Computed values

We ran DFT (r2SCAN) on a C_Si-B_Si pair in diamond cubic Si (space group Fd-3m) and found that its ΔE relative to the closest pair (lowest found, q = -1, d = 3.85 Å) is -0.59 eV, its ΔE relative to the closest pair (lowest found, q = -1, d = 4.52 Å) is -0.76 eV and its ΔE relative to the closest pair (lowest found, q = -1, d = 5.45 Å) is -0.73 eV.
We ran DFT (r2SCAN) on an Y_Hf-F_O pair in HfZrO4 (space group Pc) (ordered arrangement of the alloy atoms) and found that its ΔE relative to the closest pair (lowest found, q = 0, d = 3.55 Å) is 0.22 eV, its ΔE relative to the closest pair (lowest found, q = 0, d = 3.74 Å) is 0.22 eV, its ΔE relative to the closest pair (lowest found, q = 0, d = 4.45 Å) is 0.21 eV, its ΔE relative to the closest pair (lowest found, q = 0, d = 4.74 Å) is 0.21 eV, its ΔE relative to the closest pair (lowest found, q = 0, d = 4.77 Å) is 0.25 eV and its ΔE relative to the closest pair (lowest found, q = 0, d = 4.81 Å) is 0.20 eV.
We ran DFT (r2SCAN) on a Ga_Al-Cl_O pair in α-Al2O3 and found that its ΔE relative to the closest pair (lowest found, q = +1, d = 3.22 Å) is 0.10 eV, its ΔE relative to the closest pair (lowest found, q = +1, d = 3.43 Å) is 0.11 eV, its ΔE relative to the closest pair (lowest found, q = +1, d = 3.56 Å) is 0.14 eV, its ΔE relative to the closest pair (lowest found, q = +1, d = 3.86 Å) is 0.10 eV, its ΔE relative to the closest pair (lowest found, q = +1, d = 4.16 Å) is 0.15 eV and its ΔE relative to the closest pair (lowest found, q = +1, d = 4.33 Å) is 0.17 eV.
When a V_O-F_O pair in m-ZrO2 is calculated with DFT (r2SCAN), the ΔE relative to the closest pair (lowest found, q = +3, d = 3.97 Å) is -0.09 eV, the ΔE relative to the closest pair (lowest found, q = +3, d = 4.03 Å) is -0.13 eV, the ΔE relative to the closest pair (lowest found, q = +3, d = 4.81 Å) is 0.02 eV and the ΔE relative to the closest pair (lowest found, q = +3, d = 5.03 Å) is 0.02 eV.
We ran DFT (r2SCAN) on a Li_Ga-Li_Ga pair in wurtzite GaN (remark: Li_Ga–Li_Ga(-4) may not be converged) and found that its ΔE relative to the closest pair (lowest found, q = -4, d = 4.5 Å) is -0.78 eV.
We ran DFT (r2SCAN) on a C_Si-C_Si pair in zinc-blende SiGe (ordered arrangement of the alloy atoms) (remark: C_Si–C_Si can rearrange into a lower defect) and found that its ΔE relative to the closest pair (lowest found, q = 0, d = 5.55 Å) is -0.15 eV.
We ran DFT (r2SCAN) on a N_P-Mg_In pair in zinc-blende InP and found that its ΔE relative to the closest pair (lowest found, q = -1, d = 4.9 Å) is 0.40 eV.
We ran DFT (r2SCAN) on Na on Ca's site next to a vacancy of F in CaF2 (space group Fm-3m) and found that its ΔE relative to the closest pair (lowest found, q = 0, d = 4.51 Å) is 0.20 eV.